Calculated properties

We ran r²SCAN on Hf2CoP (space group P21/m, #11) and found that its colour CIELAB (L*) is 73, its colour CIELAB (a*) is 2, its colour CIELAB (b*) is 1 and its colour CIELAB (C*) is 2.
When SrNi2P2 (space group I4/mmm) is calculated with r²SCAN, the colour CIELAB (L*) is 70, the colour CIELAB (a*) is 8, the colour CIELAB (b*) is 14 and the colour CIELAB (C*) is 16.
When MoMn2GeN (space group P4/mmm, #123) is calculated with r²SCAN, the colour CIELAB (L*) is 79, the colour CIELAB (a*) is -2, the colour CIELAB (b*) is 2 and the colour CIELAB (C*) is 3.
When CaLa2Cu9 (space group R-3m) is calculated with r²SCAN, the colour CIELAB (L*) is 84, the colour CIELAB (a*) is 1, the colour CIELAB (b*) is 5 and the colour CIELAB (C*) is 6.
When LaZrCu2 (space group P4/mmm, #123) is calculated with r²SCAN, the colour CIELAB (L*) is 76, the colour CIELAB (a*) is 0.00, the colour CIELAB (b*) is 7 and the colour CIELAB (C*) is 7.
We ran r²SCAN+rVV10 on Sr2NiGe (space group R3m) and found that its colour CIELAB (L*) is 71, its colour CIELAB (a*) is 10, its colour CIELAB (b*) is -2 and its colour CIELAB (C*) is 10.
When Ba2Au2Sn (space group C2/c) is calculated with r²SCAN, the colour CIELAB (L*) is 77, the colour CIELAB (a*) is 2, the colour CIELAB (b*) is 7 and the colour CIELAB (C*) is 7.
When Ti5Re4Rh (space group P4/mmm, #123) is calculated with r²SCAN, the colour CIELAB (L*) is 77, the colour CIELAB (a*) is 1, the colour CIELAB (b*) is 2 and the colour CIELAB (C*) is 2.